DFT results

Within PW91, Cs2S (P63/mmc) is found to have a volume of the unit cell (Z = 2) of 233.4 Å³ and a volume per atom of 38.90 Å³.
Within r²SCAN+rVV10, TaNb5Te4 (Cmmm) is found to have a unit cell volume of 450.6 Å³ and a number of atoms in the cell of 20.
Within PBEsol, ZnCaLi₂Rb₂Se₄ (C222, orthorhombic) is found to have a unit cell volume (20 atoms) of 535.1 Å³.
Ni₄Zr₇As₈ (Pm, monoclinic) was studied in r2SCAN, where its volume of the unit cell equals 345.6 Å³ and its number of formula units Z equals 1.